Task: estimate the DFT-HSE06 result for Cd3 Mg1 Te4 (Amm2, orthorhombic).
Answer: total energy with respect to the I-42m-ordered phase -0.004 meV atom⁻¹